With PBEsol+DMFT, we obtain for V4ZrS10 (P-3m1) an electronic heat capacity coefficient γ of 51.45 mJ/(mol K²).